When SnAuNi2 (F-43m) is calculated with r²SCAN, the unit-cell volume (Z = 4) is 237.0 Å³ and the volume per atom is 14.81 Å³. We ran r²SCAN on Al2Pd2Ce (P4/nmm) and found that its conventional cell volume (10 atoms) is 192.7 Å³ and its volume per atom is 19.27 Å³. We ran r2SCAN+rVV10 on HgB3O5 (P-1) and found that its cell volume V (Z = 2) is 206.8 Å³. We ran r²SCAN on NaIrPb (P4/nmm) and found that its cell volume V is 137.9 Å³, its number of atoms in the cell is 6 and its volume per atom is 22.98 Å³. When NiMo5 (P-6m2) is calculated with GGA-PBEsol, the cell volume (6 atoms) is 88.35 Å³. We ran SevenNet-l3i5 (machine-learned potential) on CoLaGe (I41md) and found that its unit cell volume (12 atoms) is 253.5 Å³ and its volume per atom is 21.13 Å³. When LiKHI (P4mm) is calculated with PET-MAD-S 1.6 (machine-learned potential), the volume of the conventional unit cell is 110.3 Å³ and the number of atoms in the cell is 4. When Ba2RuZnO6 (Fm-3m) is calculated with r²SCAN (remark: not the ground state), the unit cell volume (40 atoms) is 525.1 Å³ and the volume per atom is 13.13 Å³.